MACE-MPA-0+D3(BJ) (machine-learned potential) run on LaSc3S6 [Imm2, No. 44] finished: cell volume = 436.5 Å³, number of formula units Z = 2
r2SCAN meta-GGA run on Fe5Te4 [I4/m] finished: volume of the unit cell (18 atoms) = 363.1 Å³
PET-OMat-S (machine-learned potential) run on InAlN2 [Pna21, No. 33] finished: unit cell volume = 208.8 Å³, number of formula units Z = 4
r²SCAN0 run on NaBa4Al2B8O18Br3 [P42nm, No. 102] finished: unit cell volume (Z = 2) = 1014 Å³
r2SCAN meta-GGA run on In3Al3N5P [P3m1, No. 156] finished: volume of the conventional unit cell = 173.1 Å³, number of formula units Z = 1
DFT (PBEsol) run on Na2MgGeO4 [C2/m, No. 12] finished: cell volume V = 165.4 Å³, number of formula units Z = 2, volume per atom = 10.34 Å³
r²SCAN+rVV10 run on Zn2SiO5 [Imm2] finished: conventional cell volume (32 atoms) = 430.1 Å³, volume per atom = 13.44 Å³
SevenNet-0+D3(BJ) (machine-learned potential) run on BeCuGaSe3 [Cm, No. 8] finished: unit cell volume = 239.4 Å³, number of atoms in the cell = 12, volume per atom = 19.95 Å³
optB88-vdW run on Ta2Nb2NiPd [P4mm, No. 99] finished: unit cell volume (Z = 1) = 98.20 Å³
EAM (force field) run on TaW6 [C2/m, No. 12] finished: unit cell volume (Z = 2) = 225.3 Å³, volume per atom = 16.10 Å³
DFT (PBE) run on HfZrSi8C10 [Cm, No. 8] finished: unit cell volume (40 atoms) = 460.8 Å³, volume per atom = 11.52 Å³
r2SCAN meta-GGA run on Y2PdSi3 [Imm2] finished: volume of the conventional unit cell (Z = 2) = 232.8 Å³
r2SCAN meta-GGA run on Tl3CuSn2Se3S3 [P63, No. 173] finished: conventional cell volume (24 atoms) = 602.2 Å³, volume per atom = 25.09 Å³
r²SCAN0+SOC run on AuZrAsO5 [C2/c] finished: unit cell volume = 466.0 Å³, number of formula units Z = 4
r2SCAN meta-GGA run on Zn4SiGeO8 [F-43m, No. 216] finished: unit cell volume (56 atoms) = 558.9 Å³
PET-MAD-S 1.6 (machine-learned potential) run on Sn3Ge5Te8 [Cm, No. 8] finished: unit cell volume = 955.7 Å³, number of atoms in the cell = 32
r2SCAN meta-GGA run on SrCuIn3 [I4mm, No. 107] finished: unit cell volume (Z = 2) = 248.7 Å³
MS-PBEl run on Ca3Ga2O6 [I4/mmm, No. 139] finished: volume of the unit cell = 278.3 Å³, number of atoms in the cell = 22
DFT (PBE) run on CdMnSe2 [R3m, No. 160] finished: unit-cell volume (hexagonal axes) = 330.8 Å³, number of formula units Z = 3
PET-MAD-S 1.6 (machine-learned potential) run on W2Si3Ge [Amm2, No. 38] finished: conventional cell volume = 165.1 Å³, number of formula units Z = 2, volume per atom = 13.76 Å³
r²SCAN+D3(BJ) run on InSe3 [P1, No. 1] finished: cell volume V (Z = 2) = 232.3 Å³
r2SCAN meta-GGA run on NiAu2Ag3Pd6In3 [Cm, No. 8] finished: unit cell volume = 508.9 Å³, number of formula units Z = 2
DFT (PBEsol) run on InGaPAs [Pmm2, No. 25] finished: unit-cell volume = 95.72 Å³, number of formula units Z = 1
r²SCAN+rVV10 run on Sc7AlN8 [Cmmm, No. 65] finished: unit cell volume = 350.9 Å³, number of formula units Z = 2
PBE+D3 run on Li2Ca2Mg2O5 [P-3m1] finished: unit cell volume = 117.8 Å³, number of atoms in the cell = 11
MACE-MPA-0 (machine-learned potential) run on B2 PdAl [Pm-3m, No. 221] finished: cell volume V = 28.71 Å³, number of atoms in the cell = 2
WC run on KNa3Pt2H4 [P-4m2, No. 115] finished: unit-cell volume = 183.2 Å³, number of formula units Z = 1
HSE06 hybrid DFT run on Hg2GeTe4 [I-4, No. 82] finished: cell volume = 468.6 Å³, number of atoms in the cell = 14
r²SCAN+rVV10 run on W3MoTe2Se2S4 [P3m1, No. 156] finished: conventional cell volume = 244.8 Å³, number of atoms in the cell = 12
r²SCAN+rVV10 run on Cs2PtCl4F [P4/mmm, No. 123] finished: conventional cell volume (16 atoms) = 486.6 Å³
r2SCAN meta-GGA run on Ra2BaZrO5 [P4/nmm, No. 129] finished: volume of the conventional unit cell = 340.2 Å³, number of atoms in the cell = 18, volume per atom = 18.90 Å³
r²SCAN+U run on CaMnO2 [Fd-3m, No. 227] finished: cell volume V (64 atoms) = 787.2 Å³